At the rVV10 level, a sheet of Mo2Se3Te in Pm (3 layers) shows a cleavage energy of 0.46 J/m².
At the PET-MAD-S 1.6 (machine-learned potential) level, GaAlBAs3 in No. 44 shows an elastic Debye temperature of 423.1 K.
At the r2SCAN level, MgPtSc2O6 in No. 148 (T/K = 600) shows a lattice thermal conductivity of 6.0 W/(m K), an isotopically pure lattice thermal conductivity of 6.0 W/(m K), a lattice thermal conductivity in 100 nm grains of 4.6 W/(m K), a lattice thermal diffusivity of 1.8 mm²/s, an isochoric heat capacity of 3.35 MJ/(m³ K) and a heat capacity weighted anharmonic linewidth percent of frequency of 3.1.
At the r2SCAN+SOC level, p-type transport in titanium oxide sulfate (TiO(SO4)) in No. 62 shows a Seebeck coefficient at 300 K (doping 1e+18 per cm³) of 692 μV/K, a Seebeck coefficient at 300 K (doping 1e+19 per cm³) of 493 μV/K, a Seebeck coefficient at 300 K (doping 1e+20 per cm³) of 295 μV/K and a Seebeck coefficient at 300 K (doping 1e+21 per cm³) of 98 μV/K.
At the PBEsol level, Ti3RuCu4 in P4/mmm shows a volume of 13.2 Å³ per atom.
According to r2SCAN+rVV10, the (001) La6SiSe2S3 surface in No. 12 (terminated by a half layer of S, with La and Se beneath) has a work function of 3.26 eV.
According to HSEsol, haydeeite (Cu3Mg(OH)6Cl2) has a formation energy of -1.23 eV per atom.
At the r2SCAN+SOC level, ordered MgGeAs1.5P0.5 in No. 5 shows a undoped Seebeck coefficient with scattering by density of states (900 K) of -181 μV/K.
At the r2SCAN+rVV10 level, TlAuCl2F2 in No. 15 shows a hole density of states mass of 2.8 m_e, an effective density of valence states at 300 K of 1.2e+20 per cm³ and a distance to the next valence band of 0.16 eV.
At the HSE06 level, CuO in C2/m shows a calculated least direct gap of 1.87 eV.
According to r2SCAN, CoAsS in Pca21 (at 300 K) has a median free path (heat carriers) of 76 nm, a median speed (heat carriers) of 3.7 km/s and a median lifetime (heat carriers) of 21 ps.
According to r2SCAN+U, Cs2K4Cu2O5 in C2 has a mean spins with what they induce (Cu) of 1 μB.
According to r2SCAN, CaScIn in No. 194 has a width of hyperbolic range of 0.00 eV and a mean interband ε2 from 800 to 2500 nm of 34.
According to r2SCAN+DMFT at 600 K with no U on the anions and a fixed double counting, Fe2Al2SiTe2 in No. 164 (double counting: fixed, bands: r2scan, kelvin: 600, wavelength: 5000) has a paramagnet's gap in DMFT's optics of 0.0 eV, a reflectance at 5000 nm by DMFT of 75 %, a solar absorptance of a flat surface by DMFT of 66 % and a daylight transmittance of a metal's 10 nm film by DMFT of 57 %.
At the r2SCAN+rVV10 shifted to the HSE06 gap level, C8H12IN3 in No. 2 shows a refractive index at long wavelengths of 1.69, an electronic permittivity of 2.87, a refractive index at 589 nm of 1.72, a birefringence at long wavelengths of 0.103, a birefringence at 589 nm of 0.111 and a Abbe number of 32.
According to r2SCAN+rVV10, ZnAlPO in No. 1 has a density of 3.67 g/cm³, an energy above competing phases of 139 meV/atom and a cohesive energy of 4.45 eV/atom.
At the PBEsol level, Ba2ZnO2I2 in C2/m (remark: without LO-TO splitting) shows a highest zone-center phonon of 646 cm⁻¹.
According to r2SCAN+rVV10, Ba2NiIrSi2 in P-4m2 has a reflectance (450 nm) of 32 %, a reflectance (550 nm) of 44 %, a reflectance (633 nm) of 48 % and a reflectance (650 nm) of 47 %.
According to r2SCAN, Sr3TaO6 in P21/c (remark: has imaginary modes; may be too low, without LO-TO splitting) has a highest phonon frequency of 735 cm-1.
According to r2SCAN+rVV10, SnO (001) covered by Ag (111) (remark: this method failed a lab check: a work of adhesion's change between two substrates) has a work of separation of 0.820 J/m², a work of adhesion (at most twice the metal's surface energy) of 0.822 J/m² and a contact angle of 110 degrees.
At the HSE06 level, Ba2Pt2InSnGe4 in No. 99 (SL with (m, n) = (2, 2)) shows a density of states within about 0.4 eV of the Fermi level of 0.298 states/eV per atom.
According to r2SCAN+rVV10, C13H12ClNO2 in No. 2 has an energy above hull of 226 meV/atom, a cohesive energy of 5.01 eV/atom and a density of 1.51 g/cm³.
According to r2SCAN+rVV10 shifted to the HSE06 gap, CsBS2 in R-3c has an onset of direct absorption at 1 per μm of 4.10 eV, a calculated onset above band gap of 0.24 eV, an onset of direct absorption at 10 per μm of 4.42 eV, a direct absorption at 589 nm of 0.00 per μm and an efficiency of an ideal solar cell 0.5 μm thick by direct absorption of 0.0 %.
At the r2SCAN level, Ba2Ge3Si in Fmmm shows a plasma frequency of 3.14 eV, a rms Fermi velocity of 5.26 ×10⁵ m/s, a resistivity times mean free path of 28.1 ×10⁻¹⁶ Ω m², a lowest plasma frequency of 2.22 eV, a highest plasma frequency of 3.57 eV and a resistivity times mean free path along best axis of 21.1 ×10⁻¹⁶ Ω m².